Simulation summary

We ran DFT (r2SCAN) on Y2NiPt3Si4 (P-4m2) and found that its theoretical band-gap energy (incl. SOC) is 0.00 eV.

We ran DFT (r2SCAN) on intermetallic Pd3Sn4 (C2/m) and found that its theoretical band-gap energy (incl. SOC) is 0.00 eV.

We ran hybrid DFT (HSE06) on a randomly mixed alloy of NbP0.25V0.75O5 (Pnma) and found that its theoretical band-gap energy (incl. SOC) is 3.53 eV, its theoretical minimum direct band gap is 3.56 eV and its theoretical band gap bowing parameter is -0.78 eV.

We ran DFT (r2SCAN) on intermetallic Mg6RhIr (Pmm2) and found that its theoretical band-gap energy (incl. SOC) is 0.00 eV.

We ran hybrid DFT (HSE06) on Ag4AlIr3S8O32 (C2/m) and found that its theoretical band-gap energy (incl. SOC) is 3.66 eV, its calculated density is 4.77 g/cm3 and its energy above the lowest-energy combination of other phases is 3 meV atom⁻¹.

We ran hybrid DFT (HSE06) on a randomly mixed alloy of Zn0.643Mg0.357V2O6 (C2/m) and found that its theoretical band-gap energy (incl. SOC) is 3.92 eV, its theoretical minimum direct band gap is 3.96 eV and its theoretical band gap bowing parameter is 0.11 eV.

When a randomly mixed alloy of Ca0.5Mg0.5CN2 (R-3m) is calculated with hybrid DFT (HSE06), the theoretical band-gap energy (incl. SOC) is 5.01 eV, the smallest direct gap among the calculated k-points is 5.74 eV and the theoretical band gap bowing parameter is 0.69 eV.

We ran HSE06+D3 on W4N71H (P1) and found that its theoretical band-gap energy (incl. SOC) is 0.82 eV, its calculated density is 2.47 g/cm3 and its energy above the lowest-energy combination of other phases is 761 meV atom⁻¹.

We ran DFT (r2SCAN) on the hafnium nickel boride Hf2NiB2 (Cmmm) and found that its theoretical band-gap energy (incl. SOC) is 0.00 eV.

When SrInSn (P-6m2) is calculated with DFT (r2SCAN), the theoretical band-gap energy (incl. SOC) is 0.00 eV.

We ran DFT (r2SCAN) on the barium iridium platinum germanide Ba2IrPt3Ge4 (P-4m2) and found that its theoretical band-gap energy (incl. SOC) is 0.00 eV.

When intermetallic HfTi3Bi3 (R-3) is calculated with DFT (r2SCAN), the theoretical band-gap energy (incl. SOC) is 0.00 eV.

We ran hybrid DFT (HSE06) on a randomly mixed alloy of CuGaSe1.792S0.208 (I-42d) and found that its theoretical band-gap energy (incl. SOC) is 1.39 eV and its theoretical band gap bowing parameter is 0.12 eV.

When intermetallic Ba2Ag3GaSn4 (P-4m2) is calculated with DFT (r2SCAN), the theoretical band-gap energy (incl. SOC) is 0.00 eV.

We ran DFT (r2SCAN) on the scandium bismuth arsenide Sc2BiAs (R-3m) and found that its theoretical band-gap energy (incl. SOC) is 0.00 eV.

When a randomly mixed alloy of HfO0.744S1.256 (P-3m1) is calculated with hybrid DFT (HSE06), the theoretical band-gap energy (incl. SOC) is 2.71 eV.